Simulation summary

compound & case & method & remark & std. dev. over sites, vertical level vs. VBM, 0 → -1 [eV] & std. dev. over sites, vertical level vs. VBM, -1 → 0 [eV] & std. dev. over sites, vertical level vs. VBM, -1 → -2 [eV] & std. dev. over sites, vertical level vs. VBM, -2 → -1 [eV] \\
\hline
amorphous GeO2 & Cu on Ge's site & HSE06 & this method missed its lab check; a learned potential made the glass & 1.00 & 0.14 & 0.20 & 0.38 \\